{"formula": "orthorhombic Th2MnIr2", "sg": "Immm", "xc": "r2SCAN", "total magnetic moment [μB/formula unit]": 0.00}
{"formula": "FrGdTe4", "sg": "P4/nbm", "xc": "r2SCAN+rVV10", "total magnetic moment [μB/formula unit]": 0.00}
{"formula": "triclinic AgTa2F12", "sg": "P-1", "xc": "r2SCAN+rVV10", "remark": "the magnetic order is undecided", "total magnetic moment [μB/formula unit]": 1.00}
{"formula": "tetragonal NdRu2Ir2B4", "sg": "I41cd", "xc": "r2SCAN+rVV10", "remark": "4f moments left out", "total magnetic moment [μB/formula unit]": 0.00}
{"formula": "tetragonal ZrVN2", "sg": "P4/mmm", "xc": "SCAN", "remark": "another spin order may be lower", "total magnetic moment [μB/formula unit]": 2.22}
{"formula": "ilmenite TiFeO3", "sg": "R-3", "xc": "optB88-vdW", "total magnetic moment [μB/formula unit]": 4.0}
{"formula": "rhombohedral SbB3S6", "sg": "R3", "xc": "r2SCAN", "total magnetic moment [μB/formula unit]": 0.00}
{"formula": "orthorhombic La5TcSn2", "sg": "Pnma", "xc": "r2SCAN+rVV10", "total magnetic moment [μB/formula unit]": 0.00}
{"formula": "orthorhombic NaSr4GaAs2Te3", "sg": "Cccm", "xc": "r2SCAN+rVV10", "total magnetic moment [μB/formula unit]": 0.00}
{"formula": "monoclinic MgZn(O2)2", "sg": "P2/m", "xc": "r2SCAN", "total magnetic moment [μB/formula unit]": 0.00}
{"formula": "trigonal Sc2Sb3Te3I9", "sg": "P31m", "xc": "r2SCAN+rVV10", "total magnetic moment [μB/formula unit]": 0.00}
{"formula": "BaZnBi2", "sg": "I4/mmm", "xc": "r2SCAN+rVV10", "total magnetic moment [μB/formula unit]": 0.00}